Computed values

crystal; space group; functional; result
monoclinic NbSCl; P21/m, monoclinic; r2SCAN; conventional cell volume (Z = 2) 129.8 Å³
monoclinic Cs2Cd2SnTe4; C2/m, monoclinic; PBEsol; cell volume V (18 atoms) 662.6 Å³